Calculated properties

Formula, Space group, Method, Remark, Result
CuGaAl4, C2/m, r²SCAN, -, hull distance 112 meV/atom; cohesion energy 3.51 eV atom⁻¹; total DOS at the Fermi energy 0.33 per eV per atom; Sommerfeld constant without mass enhancement 4.68 mJ/(mol K²); theoretical density 4.39 g/cc
FeI2F2, Cmmm, r2SCAN+U+rVV10, -, hull distance 315 meV/atom; total DOS at the Fermi energy 0.11 per eV per atom; Sommerfeld constant without mass enhancement 1.30 mJ/(mol K²); theoretical density 5.22 g/cc; ΔEf with SOC -1.207 eV atom⁻¹
BaIrIn6, P4/mmm, r²SCAN, -, hull distance 29 meV/atom; cohesion energy 3.35 eV atom⁻¹; total DOS at the Fermi energy 0.35 per eV per atom; Sommerfeld constant without mass enhancement 6.48 mJ/(mol K²); theoretical density 8.06 g/cc; ΔEf with SOC -0.410 eV atom⁻¹
Ta3Nb8Pt2, P-1, r²SCAN, -, hull distance 75 meV/atom; cohesion energy 6.90 eV atom⁻¹; total DOS at the Fermi energy 0.78 per eV per atom; Sommerfeld constant without mass enhancement 23.9 mJ/(mol K²); theoretical density 12.28 g/cc; ΔEf with SOC -0.238 eV atom⁻¹
NdIrGe2, Immm, r²SCAN, 4f levels left out, hull distance 0.0 meV/atom; total DOS at the Fermi energy 0.34 per eV per atom; Sommerfeld constant without mass enhancement 3.20 mJ/(mol K²); theoretical density 10.08 g/cc; ΔEf with SOC -0.865 eV atom⁻¹
NaBa2O, Cmme, r2SCAN+rVV10, -, hull distance 0.0 meV/atom; cohesion energy 3.54 eV atom⁻¹; total DOS at the Fermi energy 0.49 per eV per atom; Sommerfeld constant without mass enhancement 4.64 mJ/(mol K²); theoretical density 2.93 g/cc
BaCa2Ga2, I4/mmm, r²SCAN, -, hull distance 85 meV/atom; cohesion energy 2.73 eV atom⁻¹; total DOS at the Fermi energy 0.85 per eV per atom; Sommerfeld constant without mass enhancement 10.00 mJ/(mol K²); theoretical density 3.62 g/cc
V2WMo, P4/mmm, r²SCAN, -, hull distance 8 meV/atom; cohesion energy 5.84 eV atom⁻¹; total DOS at the Fermi energy 0.71 per eV per atom; Sommerfeld constant without mass enhancement 6.72 mJ/(mol K²); theoretical density 11.05 g/cc; ΔEf with SOC -0.098 eV atom⁻¹
Th3Au3Pb4, I-43d, r²SCAN, -, hull distance 0.0 meV/atom; cohesion energy 4.54 eV atom⁻¹; total DOS at the Fermi energy 0.79 per eV per atom; Sommerfeld constant without mass enhancement 18.6 mJ/(mol K²); theoretical density 13.23 g/cc; ΔEf with SOC -0.635 eV atom⁻¹
Co8NiSi4B2, I-42m, r²SCAN, -, hull distance 2 meV/atom; cohesion energy 5.26 eV atom⁻¹; total DOS at the Fermi energy 0.28 per eV per atom; Sommerfeld constant without mass enhancement 9.9 mJ/(mol K²); theoretical density 7.34 g/cc
La5NiTe2, Pbam, r2SCAN+rVV10, -, hull distance 18 meV/atom; cohesion energy 4.87 eV atom⁻¹; total DOS at the Fermi energy 0.96 per eV per atom; Sommerfeld constant without mass enhancement 18.08 mJ/(mol K²); theoretical density 6.92 g/cc; ΔEf with SOC -0.981 eV atom⁻¹
AcThTe6, Amm2, r2SCAN+rVV10, -, hull distance 6 meV/atom; cohesion energy 4.35 eV atom⁻¹; total DOS at the Fermi energy 0.21 per eV per atom; Sommerfeld constant without mass enhancement 4.00 mJ/(mol K²); theoretical density 7.72 g/cc; ΔEf with SOC -1.193 eV atom⁻¹